We ran r2SCAN on NiSi2(110) contact to Si(110) with phosphorus substituted for silicon at the interface (0.8×10¹⁴ atoms/cm²) (remark: a nearly equal site gives another shift; an idealized interface; this method failed its lab check) and found that its energy change on moving the impurity from bulk silicon to the interface is -0.51 eV, its bulk-to-interface segregation energy ΔE_seg (NiSi2 bulk reference) is -0.81 eV and its ΔΦBn (doped − undoped) is -0.15 eV.